Simulation summary

| formula | symmetry | theory | remark | result |
|---|---|---|---|---|
| zinc-blende BP | - | r²SCAN | signs depend on the cell's orientation | e14 component of the piezoelectric stress tensor -0.13 C/m2 |
| trigonal BiPdSbO6 | P312, no. 149 | r²SCAN | signs depend on the cell's orientation | e14 component of the piezoelectric stress tensor 0.26 C/m2; e22 component of the piezoelectric stress tensor -0.59 C/m2 |
| orthorhombic Ba3Ti2O7 | Fmm2, no. 42 | r²SCAN | signs depend on the cell's orientation | e15 component of the piezoelectric stress tensor -3.71 C/m2; e24 component of the piezoelectric stress tensor -0.13 C/m2; e31 component of the piezoelectric stress tensor -2.46 C/m2; e32 component of the piezoelectric stress tensor -0.32 C/m2; e33 component of the piezoelectric stress tensor -3.62 C/m2 |
| tetragonal Ag2GaBO4 | I-4, no. 82 | r²SCAN | signs depend on the cell's orientation | e14 component of the piezoelectric stress tensor 0.21 C/m2; e15 component of the piezoelectric stress tensor -0.12 C/m2; e31 component of the piezoelectric stress tensor -0.57 C/m2; e36 component of the piezoelectric stress tensor 0.14 C/m2 |
| CaAl2Si6O16 | P1 | r²SCAN | signs depend on the cell's orientation | e31 component of the piezoelectric stress tensor 0.13 C/m2; e32 component of the piezoelectric stress tensor 0.19 C/m2; e33 component of the piezoelectric stress tensor 0.01 C/m2; e34 component of the piezoelectric stress tensor 0.01 C/m2; e35 component of the piezoelectric stress tensor 0.10 C/m2; e36 component of the piezoelectric stress tensor 0.07 C/m2 |
| Ti3TeO8 | P1 | r²SCAN | signs depend on the cell's orientation | e31 component of the piezoelectric stress tensor 0.08 C/m2; e32 component of the piezoelectric stress tensor -0.07 C/m2; e33 component of the piezoelectric stress tensor -0.03 C/m2; e34 component of the piezoelectric stress tensor 0.11 C/m2; e35 component of the piezoelectric stress tensor -0.04 C/m2; e36 component of the piezoelectric stress tensor -0.03 C/m2 |
| LiC5H3O2N4·2H2O | P1 | r²SCAN+rVV10 and r²SCAN | signs depend on the cell's orientation | e31 component of the piezoelectric stress tensor 0.06 C/m2; e32 component of the piezoelectric stress tensor 0.01 C/m2; e33 component of the piezoelectric stress tensor 0.02 C/m2; e34 component of the piezoelectric stress tensor 0.03 C/m2; e35 component of the piezoelectric stress tensor -0.06 C/m2; e36 component of the piezoelectric stress tensor -0.01 C/m2 |
| triclinic ZnIn2Te3Se | P1, no. 1 | r²SCAN+rVV10 and r²SCAN | signs depend on the cell's orientation | e31 component of the piezoelectric stress tensor -0.04 C/m2; e32 component of the piezoelectric stress tensor 0.03 C/m2; e33 component of the piezoelectric stress tensor 0.02 C/m2; e34 component of the piezoelectric stress tensor -0.01 C/m2; e35 component of the piezoelectric stress tensor -0.01 C/m2; e36 component of the piezoelectric stress tensor -0.16 C/m2 |
| triclinic ZnInGaTe2Se2 | P1, no. 1 | r²SCAN+rVV10 and r²SCAN | signs depend on the cell's orientation | e21 component of the piezoelectric stress tensor -0.01 C/m2; e22 component of the piezoelectric stress tensor 0.01 C/m2; e23 component of the piezoelectric stress tensor 0.00 C/m2; e24 component of the piezoelectric stress tensor 0.05 C/m2; e25 component of the piezoelectric stress tensor 0.11 C/m2; e26 component of the piezoelectric stress tensor -0.01 C/m2 |
| tetragonal WOF4 | I4, no. 79 | r²SCAN+rVV10 and r²SCAN | signs depend on the cell's orientation | e14 component of the piezoelectric stress tensor 0.02 C/m2; e15 component of the piezoelectric stress tensor -0.08 C/m2; e31 component of the piezoelectric stress tensor -0.09 C/m2; e33 component of the piezoelectric stress tensor 2.19 C/m2 |
| monoclinic BaSr2Mn2Si4O14 | C2, no. 5 | r²SCAN+U and HSE06 | signs depend on the cell's orientation | e14 component of the piezoelectric stress tensor -0.02 C/m2; e16 component of the piezoelectric stress tensor 0.35 C/m2; e21 component of the piezoelectric stress tensor 0.34 C/m2; e22 component of the piezoelectric stress tensor -0.15 C/m2; e23 component of the piezoelectric stress tensor 0.11 C/m2; e25 component of the piezoelectric stress tensor -0.09 C/m2 |
| Sr2Cu2TeSF2 | P4mm | r²SCAN | signs depend on the cell's orientation | e15 component of the piezoelectric stress tensor 0.05 C/m2; e31 component of the piezoelectric stress tensor 0.06 C/m2; e33 component of the piezoelectric stress tensor 0.12 C/m2 |
| cubic Ga4As3P | P-43m, no. 215 | r²SCAN | signs depend on the cell's orientation | e14 component of the piezoelectric stress tensor 0.22 C/m2 |
| hexagonal SrP | P-62m, no. 189 | r²SCAN+rVV10 and r²SCAN | signs depend on the cell's orientation | e11 component of the piezoelectric stress tensor -0.10 C/m2 |
| triclinic GeTeSe | P1, no. 1 | r²SCAN+rVV10 and r²SCAN | signs depend on the cell's orientation | e21 component of the piezoelectric stress tensor 0.21 C/m2; e22 component of the piezoelectric stress tensor 0.04 C/m2; e23 component of the piezoelectric stress tensor 0.03 C/m2; e24 component of the piezoelectric stress tensor 0.08 C/m2; e25 component of the piezoelectric stress tensor -0.19 C/m2; e26 component of the piezoelectric stress tensor 0.06 C/m2 |
| hexagonal Rb2S2 | P-62m, no. 189 | r²SCAN+rVV10 and r²SCAN | signs depend on the cell's orientation | e11 component of the piezoelectric stress tensor -0.04 C/m2 |
| argyrodite Li6O(PO4)Br | - | r²SCAN | signs depend on the cell's orientation | e14 component of the piezoelectric stress tensor 0.55 C/m2 |
| monoclinic GaAl2As3 | Cc, no. 9 | r²SCAN | signs depend on the cell's orientation | e31 component of the piezoelectric stress tensor -0.07 C/m2; e32 component of the piezoelectric stress tensor -0.07 C/m2; e33 component of the piezoelectric stress tensor 0.14 C/m2; e35 component of the piezoelectric stress tensor 0.00 C/m2 |
| triclinic ZnGa2Te3S | P1, no. 1 | r²SCAN+rVV10 and r²SCAN | signs depend on the cell's orientation | e31 component of the piezoelectric stress tensor -0.01 C/m2; e32 component of the piezoelectric stress tensor 0.02 C/m2; e33 component of the piezoelectric stress tensor -0.06 C/m2; e34 component of the piezoelectric stress tensor 0.03 C/m2; e35 component of the piezoelectric stress tensor 0.01 C/m2; e36 component of the piezoelectric stress tensor -0.06 C/m2 |
| monoclinic SrTi2O5 | C2, no. 5 | r²SCAN | signs depend on the cell's orientation | e34 component of the piezoelectric stress tensor 0.51 C/m2; e36 component of the piezoelectric stress tensor 0.16 C/m2 |
| chalcopyrite-ordered InGaAs2 | - | r²SCAN+rVV10 and r²SCAN | signs depend on the cell's orientation | e14 component of the piezoelectric stress tensor -0.12 C/m2; e36 component of the piezoelectric stress tensor -0.13 C/m2 |
| hexagonal InGaS3 | P6_1, no. 169 | r²SCAN | signs depend on the cell's orientation | e14 component of the piezoelectric stress tensor -0.01 C/m2; e15 component of the piezoelectric stress tensor 0.04 C/m2; e31 component of the piezoelectric stress tensor 0.00 C/m2; e33 component of the piezoelectric stress tensor -0.06 C/m2 |
| hexagonal Ni2Mo3O8 | P6_3mc, no. 186 | r²SCAN+U and HSE06 | signs depend on the cell's orientation | e15 component of the piezoelectric stress tensor 0.55 C/m2; e31 component of the piezoelectric stress tensor 0.21 C/m2; e33 component of the piezoelectric stress tensor 0.18 C/m2 |
| tetragonal Cd5TeS4 | I-4m2, no. 119 | r²SCAN+rVV10 and r²SCAN | signs depend on the cell's orientation | e15 component of the piezoelectric stress tensor -0.24 C/m2; e31 component of the piezoelectric stress tensor -0.28 C/m2 |
| orthorhombic BaCa2WN4 | Pmn2_1, no. 31 | r²SCAN | signs depend on the cell's orientation | e15 component of the piezoelectric stress tensor 0.21 C/m2; e24 component of the piezoelectric stress tensor 0.37 C/m2; e31 component of the piezoelectric stress tensor 0.54 C/m2; e32 component of the piezoelectric stress tensor 0.37 C/m2; e33 component of the piezoelectric stress tensor -0.68 C/m2 |
| monoclinic InGaCrF6 | C2, no. 5 | r²SCAN+U and HSE06 | signs depend on the cell's orientation | e14 component of the piezoelectric stress tensor -0.04 C/m2; e16 component of the piezoelectric stress tensor 0.10 C/m2; e21 component of the piezoelectric stress tensor 0.31 C/m2; e22 component of the piezoelectric stress tensor 0.20 C/m2; e23 component of the piezoelectric stress tensor 0.24 C/m2; e25 component of the piezoelectric stress tensor 0.03 C/m2 |
| monoclinic BaAg2SiTe2Se2 | C2, no. 5 | r²SCAN+rVV10 and r²SCAN | signs depend on the cell's orientation | e34 component of the piezoelectric stress tensor -0.04 C/m2; e36 component of the piezoelectric stress tensor -0.30 C/m2 |
| cristobalite-type BPO4 | I-4, no. 82 | r²SCAN | signs depend on the cell's orientation | e14 component of the piezoelectric stress tensor 0.03 C/m2; e15 component of the piezoelectric stress tensor 0.16 C/m2; e31 component of the piezoelectric stress tensor 0.25 C/m2; e36 component of the piezoelectric stress tensor 0.30 C/m2 |
| FeSc(AsO4)2 | I-4m2 | r²SCAN+U and HSE06 | signs depend on the cell's orientation | e15 component of the piezoelectric stress tensor 0.13 C/m2; e31 component of the piezoelectric stress tensor 0.36 C/m2 |
| Ba2ScAlSe5 | Cmc21 | r²SCAN+rVV10 and r²SCAN | signs depend on the cell's orientation | e15 component of the piezoelectric stress tensor 0.05 C/m2; e24 component of the piezoelectric stress tensor 0.00 C/m2; e31 component of the piezoelectric stress tensor -0.04 C/m2; e32 component of the piezoelectric stress tensor 0.33 C/m2; e33 component of the piezoelectric stress tensor -0.12 C/m2 |
| SrGa2As2O7 | R32 | r²SCAN | signs depend on the cell's orientation | e11 component of the piezoelectric stress tensor 0.13 C/m2; e14 component of the piezoelectric stress tensor 0.04 C/m2 |
| orthorhombic HgZnSe2 | Pmn2_1, no. 31 | r²SCAN+rVV10 and r²SCAN | signs depend on the cell's orientation | e15 component of the piezoelectric stress tensor 0.20 C/m2; e24 component of the piezoelectric stress tensor 0.20 C/m2; e31 component of the piezoelectric stress tensor 0.23 C/m2; e32 component of the piezoelectric stress tensor 0.18 C/m2; e33 component of the piezoelectric stress tensor -0.28 C/m2 |